First-principles data

| formula | symmetry | theory | result |
|---|---|---|---|
| Mn2RhPt | P4/mmm, #123 | r2SCAN | absolute value of the spin moment μS at the Mn site (SOC included) 3.89 μ_B |
| LiTl2PuF6 | Pmmn | r2SCAN+U | absolute value of the spin moment μS at the Pu site (SOC included) 4.17 μ_B; total ms (with SOC) 4.86 μB per formula unit |
| K3Tl2NpS6 | C2/m, #12 | r2SCAN+rVV10 | absolute value of the spin moment μS at the Np site (SOC included) 2.80 μ_B |
| NaAmNb4O12 | I4/mmm, #139 | r2SCAN | absolute value of the spin moment μS at the Am site (SOC included) 5.51 μ_B; total ms (with SOC) 5.85 μB per formula unit |